## ZrO2 in P42/nmc, interstitial iron
DD-RSH-CAM results
transition level above valence band (+1/0): 6.35 eV
transition level below conduction band (+1/0): 0.31 eV